formula	symmetry	theory	calculated fundamental gap from G0W0 without electron–hole interaction [eV]
B1 KCl	-	G0W0 from r²SCAN, before the exciton	8.51
Na$_{2}$Sr$_{7}$O$_{8}$	P$\bar{3}$m1, #164	G0W0 from r²SCAN, before the exciton	5.71